Computed values

At the DFT-HSE06 level, Cs2Pa3ReO12 in R-3m shows a computed band-gap energy of 3.31 eV. According to DFT-HSE06, BaZnCO3F2 in P6_3/m has a computed band-gap energy of 7.15 eV.